Computed values

Formula, Symmetry, Case, Functional, Result
ordered Sn0.5Ge0.5Se, "Pmc21, orthorhombic", 119Sn nuclear gamma resonance (NGR) spectrum, r2SCAN+rVV10, "δIS (Sn, rel. to CaSnO3 or SnO2) 3.37 mm/s; quadrupolar splitting for Sn 0.91 mm/s; Vzz at the Sn nucleus -10.7 ×10²¹ V/m²; EFG asymmetry parameter η at the Sn site 0.37"
In3La5, "I4/mcm, tetragonal", -, r2SCAN meta-GGA, average Bader volume of La 28.8 Å^3; average Bader volume of In 40.5 Å^3
F5KNa2Zn, "Immm, orthorhombic", -, r2SCAN meta-GGA, ⟨q_Bader⟩(K) 0.90 e; ⟨q_Bader⟩(Na) 0.90 e; ⟨q_Bader⟩(Zn) 1.49 e; ⟨q_Bader⟩(F) -0.84 e
MoNb2O9Sr3, "P-3m1, trigonal", -, r2SCAN+U, μ_0M_s 0.12 T; spin polarization at the Fermi level -100 %